According to DFT-r2SCAN, Zn2Cu4Ca3 [C2/m, No. 12] has an interband part of Im ε(ω) at a photon energy of 3 eV of 5.6 and an interband part of Im ε(ω) at a photon energy of 5 eV of 2.8. At the DFT-r2SCAN level, Hf [Fmm2] shows an interband part of Im ε(ω) at a photon energy of 3 eV of 13 and an interband part of Im ε(ω) at a photon energy of 5 eV of 8.0. According to DFT-r2SCAN, PtTi3C [Cmcm, No. 63] has an interband part of Im ε(ω) at a photon energy of 3 eV of 14 and an interband part of Im ε(ω) at a photon energy of 5 eV of 9.9. According to DFT-r2SCAN, ScMg4Zn7 [P3m1] has an interband part of Im ε(ω) at a photon energy of 3 eV of 12 and an interband part of Im ε(ω) at a photon energy of 5 eV of 3.2. At the DFT-r2SCAN level, Y2Rh5Ge2Bi [P4/mbm, No. 127] shows an interband part of Im ε(ω) at a photon energy of 0.5 eV of 55, an interband part of Im ε(ω) at a photon energy of 0.75 eV of 36, an interband part of Im ε(ω) at a photon energy of 1 eV of 27, an interband part of Im ε(ω) at a photon energy of 1.25 eV of 21, an interband part of Im ε(ω) at a photon energy of 1.5 eV of 19 and an interband part of Im ε(ω) at a photon energy of 2 eV of 15. According to DFT-r2SCAN, Pt5YGe2 [Immm, No. 71] has an interband part of Im ε(ω) at a photon energy of 3 eV of 12 and an interband part of Im ε(ω) at a photon energy of 5 eV of 7.4. According to DFT-r2SCAN, Zn3Cu3Mg [P63/m, No. 176] has an interband part of Im ε(ω) at a photon energy of 0.5 eV of 81, an interband part of Im ε(ω) at a photon energy of 0.75 eV of 62, an interband part of Im ε(ω) at a photon energy of 1 eV of 38, an interband part of Im ε(ω) at a photon energy of 1.25 eV of 18, an interband part of Im ε(ω) at a photon energy of 1.5 eV of 11 and an interband part of Im ε(ω) at a photon energy of 2 eV of 6.1. At the DFT-r2SCAN level, Sn2Sc2Y2N [I4/mmm, No. 139] shows an interband part of Im ε(ω) at a photon energy of 0.5 eV of 25, an interband part of Im ε(ω) at a photon energy of 0.75 eV of 22, an interband part of Im ε(ω) at a photon energy of 1 eV of 19, an interband part of Im ε(ω) at a photon energy of 1.25 eV of 16, an interband part of Im ε(ω) at a photon energy of 1.5 eV of 15 and an interband part of Im ε(ω) at a photon energy of 2 eV of 16. At the DFT-r2SCAN level, SrLa5 [P4/mmm] shows an interband part of Im ε(ω) at a photon energy of 0.5 eV of 57, an interband part of Im ε(ω) at a photon energy of 0.75 eV of 51, an interband part of Im ε(ω) at a photon energy of 1 eV of 51, an interband part of Im ε(ω) at a photon energy of 1.25 eV of 43, an interband part of Im ε(ω) at a photon energy of 1.5 eV of 33 and an interband part of Im ε(ω) at a photon energy of 2 eV of 20. At the DFT-r2SCAN level, Hf3ScGe4 [Pm, No. 6] shows an interband part of Im ε(ω) at a photon energy of 3 eV of 15 and an interband part of Im ε(ω) at a photon energy of 5 eV of 12. According to DFT-r2SCAN, ZnZrHf2 [P2/m, No. 10] has an interband part of Im ε(ω) at a photon energy of 0.5 eV of 63, an interband part of Im ε(ω) at a photon energy of 0.75 eV of 46, an interband part of Im ε(ω) at a photon energy of 1 eV of 47, an interband part of Im ε(ω) at a photon energy of 1.25 eV of 36, an interband part of Im ε(ω) at a photon energy of 1.5 eV of 27 and an interband part of Im ε(ω) at a photon energy of 2 eV of 23. According to DFT-r2SCAN, Al4Mo3Ge2 [C2, No. 5] has an interband part of Im ε(ω) at a photon energy of 3 eV of 17 and an interband part of Im ε(ω) at a photon energy of 5 eV of 18. At the DFT-r2SCAN level, Pt9SrBa2 [R-3m, No. 166] shows an interband part of Im ε(ω) at a photon energy of 0.5 eV of 50, an interband part of Im ε(ω) at a photon energy of 0.75 eV of 34, an interband part of Im ε(ω) at a photon energy of 1 eV of 40, an interband part of Im ε(ω) at a photon energy of 1.25 eV of 34, an interband part of Im ε(ω) at a photon energy of 1.5 eV of 34 and an interband part of Im ε(ω) at a photon energy of 2 eV of 23. At the DFT-r2SCAN level, VFeRuGa [F-43m] shows an interband part of Im ε(ω) at a photon energy of 0.5 eV of 10, an interband part of Im ε(ω) at a photon energy of 0.75 eV of 19, an interband part of Im ε(ω) at a photon energy of 1 eV of 31, an interband part of Im ε(ω) at a photon energy of 1.25 eV of 25, an interband part of Im ε(ω) at a photon energy of 1.5 eV of 37 and an interband part of Im ε(ω) at a photon energy of 2 eV of 51. According to DFT-r2SCAN, Ni4SiB [Pnma, No. 62] has an interband part of Im ε(ω) at a photon energy of 3 eV of 12 and an interband part of Im ε(ω) at a photon energy of 5 eV of 8.3. At the DFT-r2SCAN level, RhMoV2 [P4/mmm, No. 123] shows an interband part of Im ε(ω) at a photon energy of 3 eV of 26 and an interband part of Im ε(ω) at a photon energy of 5 eV of 11.